Computed values

Task: estimate the r2SCAN+rVV10 result for amorphous (Ta₂O₅)₀.₃₇₉(HfO₂)₀.₆₂₁ (remark: a learned potential made the glass).
Answer: mass per unit volume 8.32 g/cc

Task: estimate the r2SCAN meta-GGA result for chalcopyrite CuBS₂.
Answer: theoretical density 4.09 g/cc, E_compound − E_competing phases -16 meV/atom and atomization energy per atom 4.44 eV/atom